First-principles data

According to r²SCAN+rVV10, a-La0.61Si0.2Hf0.14Ta0.05O1.72 (remark: a learned potential made the glass) has a vibrational entropy at 300 K of 2.72 k_B per atom and a zero-point energy of 65.0 meV/atom.